Simulation summary

At the r²SCAN+D3(BJ)-ATM level, NaLi2Nb3O6 (Cm, #8) (remark: doubtful: it includes the strain energy of another functional's geometry) shows an energy of mixing from LiNbO2 and NaNbO2 in the R3m structure of 21.99 meV/atom.